crystal  space group  functional  result
orthorhombic MgPtAu  Pnma  DFT-r2SCAN  cell volume V (12 atoms) 194.8 Å³; volume per atom 16.23 Å³
α′-Ag3In  Pm-3m  BEEF-vdW  cell volume V 79.20 Å³; number of atoms in the cell 4
orthorhombic Sc2ZnAl3  Fmmm  DFT-r2SCAN  cell volume V 862.1 Å³; number of formula units Z 8; volume per atom 17.96 Å³
orthorhombic Sc6AuIn5  Cmmm  DFT-r2SCAN  cell volume V (Z = 2) 520.6 Å³
RbTlCdSe3  Cc  r²SCAN+rVV10  cell volume V (96 atoms) 3077 Å³
CsCaMoF5  Pmmm  r²SCAN+U  cell volume V (8 atoms) 172.3 Å³; volume per atom 21.54 Å³
V2AlC MAX phase  P63/mmc  optPBE-vdW  cell volume V (Z = 2) 96.80 Å³; volume per atom 12.10 Å³
tetragonal Au7InAl2  I4/mmm  DFT-r2SCAN  cell volume V (Z = 2) 367.6 Å³
Nd2Ti2O7  P21  HSEsol  cell volume V (Z = 4) 528.9 Å³
tetragonal In2AsP  P-4m2  r²SCAN+rVV10  cell volume V 107.1 Å³; number of formula units Z 1; volume per atom 26.77 Å³
AlBN2  Pmn21  DFT (LDA)  cell volume V (Z = 2) 62.32 Å³
tetragonal Ti2TaNi  P4/mmm  DFT-PBEsol  cell volume V 60.47 Å³; number of atoms in the cell 4
hexagonal Pd2Si  -  PET-OMat-S (machine-learned potential)  cell volume V (9 atoms) 129.7 Å³
rhombohedral Ga4AlN2As3  R3m  PET-OMAD-S (machine-learned potential)  cell volume V (hexagonal axes) 528.0 Å³; number of atoms in the cell 30
monoclinic Ni10Ir5OsTe32  C2  DFT-r2SCAN  cell volume V (96 atoms) 2340 Å³
tetragonal ZrAu5P  P4/mmm  DFT-r2SCAN  cell volume V 130.9 Å³; number of formula units Z 1
tetragonal Ce2Co5P3  P4mm  DFT-r2SCAN  cell volume V 144.5 Å³; number of formula units Z 1
SrCaZr2O6  Fm-3m  DFT-PBEsol  cell volume V 556.0 Å³; number of atoms in the cell 40; volume per atom 13.90 Å³
orthorhombic La4Zn2Sb5As3  Pmm2  r²SCAN+rVV10  cell volume V 371.4 Å³; number of atoms in the cell 14
orthorhombic PtSi  Pnma  DFT-PBEsol  cell volume V (Z = 4) 119.6 Å³; volume per atom 14.95 Å³
monoclinic ordered Sc0.5In0.5N  P2/m  DFT (LDA)  cell volume V 139.3 Å³; number of atoms in the cell 12
HfIr2NiSi4  Pm  PET-OMat-S (machine-learned potential)  cell volume V 118.0 Å³; number of atoms in the cell 8
trigonal W2Sn2S5Te3  P3m1  r²SCAN+D3(BJ)  cell volume V 273.1 Å³; number of atoms in the cell 12; volume per atom 22.76 Å³
L11 PtAg  -  DFT-r2SCAN  cell volume V (hexagonal axes) 96.18 Å³; number of formula units Z 3